Task: estimate the DFT-r2SCAN result for hexagonal Cd1 La1 Tl1 [P63/mmc].
Answer: site moments (La) 0.14 μB

Task: estimate the r²SCAN+U result for hexagonal Cr1 Mn3 O8 [P63mc].
Answer: site moments (Mn) 2.67 μB and site moments (Cr) 1.81 μB

Task: estimate the DFT-r2SCAN result for rhombohedral Co9 Mg2 Zr1 [R-3m].
Answer: site moments (Mg) -0.10 μB and site moments (Zr) -0.46 μB

Q: What does DFT-r2SCAN give for rhombohedral Ba3 O9 Rh2 Ru1 [R3m]?
A: The site moments (Ru) is 1.28 μB.

Q: What does DFT-r2SCAN give for Fe8Ga [I4/mmm]?
A: The site moments (Ga) is -0.13 μB.

Q: What does DFT-r2SCAN give for tetragonal Ir1 Ru2 V5 [I4/mmm]?
A: The site moments (Ru) is -0.20 μB and the site moments (Ir) is -0.08 μB.

Task: estimate the r²SCAN+U result for triclinic Cr1 F5 Fe1 [P-1].
Answer: site moments (Fe) 3.40 μB

Task: estimate the DFT-r2SCAN result for cubic Co1 Rh5 S8 [F-43m].
Answer: site moments (Co) 1.98 μB

Q: What does DFT-r2SCAN give for monoclinic Al2 Fe1 Sc8 [C2/m]?
A: The site moments (Fe) is 1.79 μB.

Task: estimate the r²SCAN+U result for trigonal Co1 Cr1 O6 Te1 [P-31c].
Answer: site moments (Co) 2.70 μB, site moments (Cr) -1.91 μB and site moments (O) 0.08 μB

Task: estimate the DFT-r2SCAN result for monoclinic Fe1 Mg1 Y1 [C2/m].
Answer: site moments (Y) -0.19 μB and site moments (Fe) 2.48 μB

Q: What does DFT-r2SCAN give for trigonal Ir1 O6 Pd1 Sb1 [P-31c]?
A: The site moments (Pd) is 0.96 μB, the site moments (Ir) is -0.57 μB and the site moments (O) is -0.04 μB.